Calculated properties

MoSe4 (P4/mmm) | r²SCAN+rVV10 | unit cell volume 108.2 Å³ | number of atoms in the cell 5
AgCuHgI4 (P222) | SevenNet-l3i5 (machine-learned potential) | unit cell volume 264.8 Å³ | number of atoms in the cell 7 | volume per atom 37.83 Å³
InAl4BN6 (P3m1) | PET-OMat-S (machine-learned potential) | unit cell volume 128.7 Å³ | number of atoms in the cell 12
TiAuInGa (Pmmm) | HISS | unit cell volume (Z = 1) 69.47 Å³ | volume per atom 17.37 Å³
Ba6PtGeBi (P-6) | r²SCAN | unit cell volume 355.8 Å³ | number of formula units Z 1
HfCuGa5 (P4/mmm) | r²SCAN+rVV10 | unit cell volume (Z = 1) 114.6 Å³ | volume per atom 16.37 Å³
Bi4As2Se3 (P-3m1) | r²SCAN+D4 | unit cell volume (9 atoms) 253.4 Å³ | volume per atom 28.16 Å³
K4Na4Tl3InAl4F24 (P-43m) | r²SCAN+rVV10 | unit cell volume (Z = 1) 541.2 Å³
Ti3Pd2Cu (Cmmm) | r²SCAN | unit cell volume (Z = 2) 180.0 Å³
Li2CuAl2 (I41/amd) | PBE | unit cell volume 323.4 Å³ | number of formula units Z 4 | volume per atom 16.17 Å³
Ge4Se3I2 (P-3m1) | r²SCAN+D4 | unit cell volume (Z = 1) 239.1 Å³ | volume per atom 26.57 Å³
Mg4SeTe3 (Cm) | PBEsol | unit cell volume 507.6 Å³ | number of formula units Z 2
SnTe2 (tin ditelluride) (P-3m1) | PBEsol | unit cell volume 90.41 Å³ | number of atoms in the cell 3 | volume per atom 30.14 Å³
LaFe2Si2 (I4/mmm) | CHGNet 0.3.0 (machine-learned potential) | unit cell volume 163.5 Å³ | number of formula units Z 2
RbNa(NO3)2 (Cm) | r²SCAN | unit cell volume 286.8 Å³ | number of formula units Z 2 | volume per atom 14.34 Å³
Ca2AcHF6 (Imm2) | r²SCAN | unit cell volume 267.0 Å³ | number of formula units Z 2